Computed values

PET-MAD, anharmonic (SCPH), on a structure that the potential relaxed and DFT didn't run on Cd2BaSb2 (space group P-3m1), temperature: 600 finished: S_vib (600 K, SCPH, MLIP) = 326.0 J/(mol K), onset temperature of phonon stability (SCPH, ML potential) = 0.0 K
PET-MAD, anharmonic (SCPH), on a structure that the potential relaxed and DFT didn't run on SnCs2Sb2 (space group Ibam), temperature: 600 finished: S_vib (600 K, SCPH, MLIP) = 355.5 J/(mol K)
PET-MAD, anharmonic (SCPH), on a structure that the potential relaxed and DFT didn't run on Cd2NaSbTe (space group P63mc), temperature: 600 finished: S_vib (600 K, SCPH, MLIP) = 327.5 J/(mol K)